Calculated properties

Hf2Ni on O-terminated diamond(001) / r²SCAN with HSE06 band edges (remark: this method failed its lab check) / electron injection barrier: 2.77 eV / hole injection barrier: 2.53 eV